Simulation summary

Crystal & Space group & Functional & Shortest distance from O to its first shell of neighbours [Å] & Longest distance from O to its first shell of neighbours [Å] \\
\hline
O6 Si2 Ti1 & C2 & DFT (r2SCAN) & 1.617 & 1.810 \\